r2SCAN+rVV10 run on Nb₃SeI₇ [P3m1] finished: magnetization M = 0.00 Bohr magnetons per atom
DFT-r2SCAN run on Tl₅Lu₃ [Cmcm] finished: formation energy = -0.25 eV/atom
r2SCAN+rVV10 run on CrSeI [P42/mmc] finished: density ρ = 5.49 g/cc, energy relative to competing phases = 30 meV per atom, cohesive energy (E_coh) = 3.35 eV/atom
r2SCAN with independent particles and HSE06's gap run on Mo₃Zn₂O₈ [P2₁3] finished: high-frequency dielectric constant ε∞ in the independent-particle approximation = 7.23, variation of the optical absorption onset with polarisation = 0.00 eV, photovoltaic efficiency limit for an absorber thickness of 500 nm = 15.8 %, α(589 nm) = 0.00 per μm
PBE+D3 run on purple gold (Al₂Au) finished: formation energy = -0.45 eV/atom [experiment: formation enthalpy = -30.2 kcal/mol (298 K)]
DFT (LDA) run on AlInScN₃ [P3m1] finished: lowest Γ-point phonon frequency excluding acoustic modes (imaginary reported as negative) = 135.2 cm^-1, mean high-frequency relative permittivity = 8.077, mean long-wavelength refractive index = 2.842, birefringence Δn (ne − no) = -0.016
DFT-r2SCAN run on InGd₃O₆ [C2/m] finished: density ρ = 8.10 g/cc, energy relative to competing phases = 33 meV per atom, cohesive energy (E_coh) = 6.37 eV/atom
DFT-r2SCAN run on Hf2S [P63/mmc] finished: density ρ = 11.26 g/cc, energy relative to competing phases = 119 meV per atom, cohesive energy (E_coh) = 6.28 eV/atom, density of states at the Fermi energy = 0.80 per eV per atom [experiment: density = 11 g/cm³ (x-ray)]